r2SCAN+rVV10 run on Ba3OS2 (P-3m1) finished: one-dimensional r.m.s. amplitude of vibration of barium atoms at 0 K = 0.041 angstrom, one-dimensional r.m.s. amplitude of vibration of oxygen atoms at 0 K = 0.082 angstrom, one-dimensional r.m.s. amplitude of vibration of sulfur atoms at 0 K = 0.056 angstrom
r²SCAN run on TbS (Fm-3m) finished: one-dimensional r.m.s. amplitude of vibration of terbium atoms at 0 K = 0.035 angstrom, one-dimensional r.m.s. amplitude of vibration of sulfur atoms at 0 K = 0.047 angstrom
r2SCAN+rVV10 run on HgI2-type ZnCl₂ finished: one-dimensional r.m.s. amplitude of vibration of zinc atoms at 0 K = 0.054 angstrom, one-dimensional r.m.s. amplitude of vibration of chlorine atoms at 0 K = 0.062 angstrom
r²SCAN run on Ba₂RhNbO₆ (P6₃/mmc, hexagonal) finished: one-dimensional r.m.s. amplitude of vibration of barium atoms at 0 K = 0.036 angstrom, one-dimensional r.m.s. amplitude of vibration of rhodium atoms at 0 K = 0.029 angstrom, one-dimensional r.m.s. amplitude of vibration of niobium atoms at 0 K = 0.030 angstrom, one-dimensional r.m.s. amplitude of vibration of oxygen atoms at 0 K = 0.057 angstrom
r2SCAN+U run on Ca₂Co₃O₈ (P-1, triclinic) finished: one-dimensional r.m.s. amplitude of vibration of calcium atoms at 0 K = 0.045 angstrom, one-dimensional r.m.s. amplitude of vibration of cobalt atoms at 0 K = 0.034 angstrom, one-dimensional r.m.s. amplitude of vibration of oxygen atoms at 0 K = 0.052 angstrom
r²SCAN run on HoSF (P4/nmm) finished: one-dimensional r.m.s. amplitude of vibration of holmium atoms at 0 K = 0.031 angstrom, one-dimensional r.m.s. amplitude of vibration of sulfur atoms at 0 K = 0.046 angstrom, one-dimensional r.m.s. amplitude of vibration of fluorine atoms at 0 K = 0.059 angstrom
r2SCAN+rVV10 run on BaSb₂F₁₂ (P-1, triclinic) finished: one-dimensional r.m.s. amplitude of vibration of barium atoms at 0 K = 0.040 angstrom, one-dimensional r.m.s. amplitude of vibration of antimony atoms at 0 K = 0.037 angstrom, one-dimensional r.m.s. amplitude of vibration of fluorine atoms at 0 K = 0.067 angstrom
r²SCAN run on Gd₆WO₁₂ (R-3, rhombohedral) finished: one-dimensional r.m.s. amplitude of vibration of gadolinium atoms at 0 K = 0.031 angstrom, one-dimensional r.m.s. amplitude of vibration of tungsten atoms at 0 K = 0.027 angstrom, one-dimensional r.m.s. amplitude of vibration of oxygen atoms at 0 K = 0.056 angstrom
r²SCAN run on Cu₆InO₈ (Fm-3m, cubic) finished: one-dimensional r.m.s. amplitude of vibration of copper atoms at 0 K = 0.039 angstrom, one-dimensional r.m.s. amplitude of vibration of indium atoms at 0 K = 0.032 angstrom, one-dimensional r.m.s. amplitude of vibration of oxygen atoms at 0 K = 0.053 angstrom
r²SCAN run on YbGa (Pm-3m, cubic) finished: one-dimensional r.m.s. amplitude of vibration of ytterbium atoms at 0 K = 0.038 angstrom, one-dimensional r.m.s. amplitude of vibration of gallium atoms at 0 K = 0.049 angstrom
r²SCAN run on CuBSeS (Cc, monoclinic) finished: one-dimensional r.m.s. amplitude of vibration of copper atoms at 0 K = 0.048 angstrom, one-dimensional r.m.s. amplitude of vibration of boron atoms at 0 K = 0.058 angstrom, one-dimensional r.m.s. amplitude of vibration of selenium atoms at 0 K = 0.037 angstrom, one-dimensional r.m.s. amplitude of vibration of sulfur atoms at 0 K = 0.045 angstrom
r²SCAN run on half-Heusler TiCoAs (F-43m) finished: one-dimensional r.m.s. amplitude of vibration of titanium atoms at 0 K = 0.039 angstrom, one-dimensional r.m.s. amplitude of vibration of cobalt atoms at 0 K = 0.037 angstrom, one-dimensional r.m.s. amplitude of vibration of arsenic atoms at 0 K = 0.035 angstrom